Computed values

At the DFT (r2SCAN) level, tetragonal Ag2SrO2 (No. 141) shows a total spin moment per formula unit of 0.00 μB.
According to DFT-PBE, rhombohedral LuAlO3 (No. 161) has a total magnetic moment of 0.00 μB per formula unit.
At the r²SCAN+U level, rhombohedral NaPb2PuO6 (No. 146) shows a total spin moment of 1.0 μB/formula unit.
At the hybrid DFT (HSE06) level, orthorhombic CsTaB2O6 (No. 31) shows a magnetic moment per formula unit of 0.00 μB.